First-principles data

HSE06+SOC predicts that conduction-band electrons in orthorhombic PdSnS (space group No. 29) has a Seebeck coefficient at 900 K (doping 1e+18 per cm³) of -98 μV/K, a Seebeck coefficient at 900 K (doping 1e+19 per cm³) of -164 μV/K, a Seebeck coefficient at 900 K (doping 1e+20 per cm³) of -222 μV/K and a Seebeck coefficient at 900 K (doping 1e+21 per cm³) of -92 μV/K.

HSE06+SOC gives hole carriers in hexagonal Mg₂Mo₃O₈ (space group No. 186) (remark: The holes are so heavy that they may hop rather than move in bands, which the calculation assumes) a Seebeck coefficient at 900 K (doping 1e+18 per cm³) of 882 μV/K, a Seebeck coefficient at 900 K (doping 1e+19 per cm³) of 684 μV/K, a Seebeck coefficient at 900 K (doping 1e+20 per cm³) of 486 μV/K and a Seebeck coefficient at 900 K (doping 1e+21 per cm³) of 286 μV/K.

HSE06+SOC gives hole carriers in trigonal ZrSeS (space group No. 156) a Seebeck coefficient at 900 K (doping 1e+18 per cm³) of 634 μV/K, a Seebeck coefficient at 900 K (doping 1e+19 per cm³) of 458 μV/K, a Seebeck coefficient at 900 K (doping 1e+20 per cm³) of 268 μV/K and a Seebeck coefficient at 900 K (doping 1e+21 per cm³) of 112 μV/K.

r2SCAN+SOC predicts that electrons in Sr5(PO4)3F (space group P63/m) has a Seebeck coefficient at 900 K (doping 1e+18 per cm³) of -544 μV/K, a Seebeck coefficient at 900 K (doping 1e+19 per cm³) of -348 μV/K and a Seebeck coefficient at 900 K (doping 1e+20 per cm³) of -165 μV/K.

r2SCAN+SOC predicts that hole carriers in rhombohedral Ge₄As₂Te₇ (space group No. 166) (remark: The undoped crystal's own electrons and holes change the coefficient by 10 μV/K or more up to 10¹⁸ per cm³ at 300 K, up to 10¹⁹ at 600 K and up to 10²⁰ at 900 K, and the second set's often at heavier doping and lower temperature too. Those values hang on the gap, and on giving electrons and holes the same relaxation time. r2SCAN can close a real gap) has a Seebeck coefficient at 900 K (doping 1e+21 per cm³) of 90 μV/K.

HSE06+SOC gives conduction-band electrons in tetragonal Ba(PF₆)₂ (barium hexafluorophosphate) (space group No. 115) a Seebeck coefficient at 900 K (doping 1e+18 per cm³) of -576 μV/K, a Seebeck coefficient at 900 K (doping 1e+19 per cm³) of -379 μV/K and a Seebeck coefficient at 900 K (doping 1e+20 per cm³) of -190 μV/K.

HSE06+SOC predicts that hole carriers in tetragonal BaAgSeF (space group No. 129) has a Seebeck coefficient at 900 K (doping 1e+18 per cm³) of 670 μV/K, a Seebeck coefficient at 900 K (doping 1e+19 per cm³) of 472 μV/K, a Seebeck coefficient at 900 K (doping 1e+20 per cm³) of 279 μV/K and a Seebeck coefficient at 900 K (doping 1e+21 per cm³) of 116 μV/K.

HSE06+SOC gives electrons in LaTiNbO6 (space group C2) a Seebeck coefficient at 900 K (doping 1e+18 per cm³) of -830 μV/K, a Seebeck coefficient at 900 K (doping 1e+19 per cm³) of -632 μV/K, a Seebeck coefficient at 900 K (doping 1e+20 per cm³) of -434 μV/K and a Seebeck coefficient at 900 K (doping 1e+21 per cm³) of -237 μV/K.

r2SCAN+SOC gives holes in InSbTe3 (space group P21/m) (remark: The undoped crystal's own electrons and holes change the coefficient by 10 μV/K or more up to 10²⁰ per cm³ at 300 K, up to 10²¹ at 600 K and up to 10²¹ at 900 K, and the second set's often at heavier doping and lower temperature too. Those values, of which some even have their sign reversed, hang on the overlap, and on giving electrons and holes the same relaxation time. r2SCAN can close a real gap. HSE06 gives these bands no gap) a Seebeck coefficient at 900 K (doping 1e+18 per cm³) of -49 μV/K, a Seebeck coefficient at 900 K (doping 1e+19 per cm³) of -47 μV/K, a Seebeck coefficient at 900 K (doping 1e+20 per cm³) of -25 μV/K and a Seebeck coefficient at 900 K (doping 1e+21 per cm³) of 67 μV/K.

r2SCAN+SOC predicts that hole carriers in triclinic Ba₂GaHP₄O₁₄ (space group No. 2) has a Seebeck coefficient at 900 K (doping 1e+18 per cm³) of 808 μV/K, a Seebeck coefficient at 900 K (doping 1e+19 per cm³) of 610 μV/K, a Seebeck coefficient at 900 K (doping 1e+20 per cm³) of 412 μV/K and a Seebeck coefficient at 900 K (doping 1e+21 per cm³) of 213 μV/K.

r2SCAN+SOC predicts that holes in Ag2W2O7 (space group P-1) has a Seebeck coefficient at 900 K (doping 1e+18 per cm³) of 768 μV/K, a Seebeck coefficient at 900 K (doping 1e+19 per cm³) of 571 μV/K, a Seebeck coefficient at 900 K (doping 1e+20 per cm³) of 372 μV/K and a Seebeck coefficient at 900 K (doping 1e+21 per cm³) of 174 μV/K.

r2SCAN+SOC gives electrons in Ge2OF2 (space group C2/m) a Seebeck coefficient at 900 K (doping 1e+18 per cm³) of -778 μV/K, a Seebeck coefficient at 900 K (doping 1e+19 per cm³) of -580 μV/K, a Seebeck coefficient at 900 K (doping 1e+20 per cm³) of -382 μV/K and a Seebeck coefficient at 900 K (doping 1e+21 per cm³) of -190 μV/K.

r2SCAN+SOC predicts that conduction-band electrons in tetragonal Ga₄GeSb₂Te (space group No. 121) (remark: The undoped crystal's own electrons and holes change the coefficient by 10 μV/K or more up to 10¹⁸ per cm³ at 600 K and up to 10¹⁹ at 900 K, and the second set's often at heavier doping and lower temperature too. Those values hang on the gap, and on giving electrons and holes the same relaxation time. r2SCAN usually makes a gap too narrow. HSE06 gives these bands a gap of 0.74 eV) has a Seebeck coefficient at 900 K (doping 1e+18 per cm³) of -204 μV/K, a Seebeck coefficient at 900 K (doping 1e+19 per cm³) of -289 μV/K and a Seebeck coefficient at 900 K (doping 1e+20 per cm³) of -159 μV/K.

r2SCAN+SOC gives hole carriers in alpha-lithium aluminum hydride a Seebeck coefficient at 900 K (doping 1e+18 per cm³) of 708 μV/K, a Seebeck coefficient at 900 K (doping 1e+19 per cm³) of 510 μV/K, a Seebeck coefficient at 900 K (doping 1e+20 per cm³) of 313 μV/K and a Seebeck coefficient at 900 K (doping 1e+21 per cm³) of 130 μV/K.

HSE06+SOC gives conduction-band electrons in kravtsovite (PdAg₂S) a Seebeck coefficient at 900 K (doping 1e+18 per cm³) of 0 μV/K, a Seebeck coefficient at 900 K (doping 1e+19 per cm³) of 0 μV/K, a Seebeck coefficient at 900 K (doping 1e+20 per cm³) of -2 μV/K and a Seebeck coefficient at 900 K (doping 1e+21 per cm³) of -27 μV/K.

HSE06+SOC predicts that hole carriers in orthorhombic Ag₃PSe₄ (space group No. 31) has a Seebeck coefficient at 900 K (doping 1e+18 per cm³) of 732 μV/K, a Seebeck coefficient at 900 K (doping 1e+19 per cm³) of 535 μV/K, a Seebeck coefficient at 900 K (doping 1e+20 per cm³) of 338 μV/K and a Seebeck coefficient at 900 K (doping 1e+21 per cm³) of 144 μV/K.